Calculated properties

Compound, Symmetry, Theory, Result
Al1 Ge1 Mn4, Pmc21, r2SCAN, volume of the unit cell 169.9 Å³; number of formula units Z 2
Pt7Cu, Fm-3m, r2SCAN, volume of the unit cell 475.8 Å³; number of atoms in the cell 32
Mo1 N2 Nb1, P63/mmc, BLYP, volume of the unit cell 87.68 Å³; number of formula units Z 2; volume per atom 10.96 Å³
M'-YTaO4, P2/c, r2SCAN, volume of the unit cell (12 atoms) 147.2 Å³